DFT results

When a (0 1 0) slab of Mn2Co3Al (#65) is calculated with r2SCAN meta-GGA, the H adsorption energy (r2SCAN) is -0.90 eV, the N adsorption energy (r2SCAN) is -1.17 eV and the r2SCAN adsorption energy of H relative to that of N is 0.27 eV. When a (1 1 2) slab of TaPd2Pt (#139) is calculated with r2SCAN meta-GGA, the H adsorption energy (r2SCAN) is -0.53 eV, the N adsorption energy (r2SCAN) is -0.55 eV and the r2SCAN adsorption energy of H relative to that of N is 0.02 eV.